{"formula": "Gd₃WO₆Cl₃", "sg": "P6₃/m, #176", "xc": "r2SCAN meta-GGA", "magnitude of ms(Gd) with SOC [μB]": 6.85, "total spin moment (SOC included) [μB per formula unit]": 20.92}
{"formula": "Na2Cu2US4", "sg": "C2/m", "xc": "r2SCAN meta-GGA", "magnitude of ms(U) with SOC [μB]": 1.78}